DFT results

With PET-OMAD-S (machine-learned potential), we obtain for chalcopyrite BeSiAs2 a lowest optical-branch frequency at the BZ center (negative for an imaginary mode) of 111.9 1/cm, an average linear thermal expansion coefficient at 300 K of 4.745 10⁻⁶/K, a thermodynamic Grüneisen parameter γth at 300 K of 0.601, a Cp at 300 K of 82.16 J/(mol K) and an entropy S at T = 298.15 K of 94.64 J/(mol K). Calculations on vanadium platinum nitride (V3PtN) (Pm-3m, #221) with PET-OMAD-S (machine-learned potential) yield a lowest optical-branch frequency at the BZ center (negative for an imaginary mode) of 148.2 1/cm, an average linear thermal expansion coefficient at 300 K of 8.340 10⁻⁶/K, a thermodynamic Grüneisen parameter γth at 300 K of 2.123, a Cp at 300 K of 105.10 J/(mol K) and an entropy S at T = 298.15 K of 132.05 J/(mol K). With r2SCAN, we obtain for pyrite-type NiS2 a lowest optical-branch frequency at the BZ center (negative for an imaginary mode) of 136.2 1/cm, an average linear thermal expansion coefficient at 300 K of 11.84 10⁻⁶/K, a thermodynamic Grüneisen parameter γth at 300 K of 1.537, a Cp at 300 K of 69.48 J/(mol K) and an entropy S at T = 298.15 K of 78.99 J/(mol K). As measured, NiS2 (Pa-3) has a heat capacity of 70.6 J/(mol K) (298 K) and a standard entropy of 72 J/(mol K) (298 K). Calculations on SrCaTe2 (R-3m) with PBEsol yield a lowest optical-branch frequency at the BZ center (negative for an imaginary mode) of 87.31 1/cm, an average linear thermal expansion coefficient at 300 K of 15.02 10⁻⁶/K, a linear thermal expansion coefficient perpendicular to the c axis at 300 K of 15.21 10⁻⁶/K, a c-axis coefficient of thermal expansion (CTE) at 300 K of 14.65 10⁻⁶/K, a thermodynamic Grüneisen parameter γth at 300 K of 1.427 and a Cp at 300 K of 99.08 J/(mol K).